Crystal	Space group	Theory	Direct absorption onset at α = 1 μm⁻¹ [eV]	Calculated absorption edge offset above E_g [eV]	Direct absorption onset at α = 10 μm⁻¹ [eV]	Direct absorption coefficient at 589 nm [per μm]	Maximum theoretical PV efficiency for a 0.5-micrometer-thick absorber (direct absorption only) [%]
C10H6Cl6CuN2	C2/c	r2SCAN+rVV10 shifted to the HSE06 gap	3.23	0.03	4.48	0.00	1.6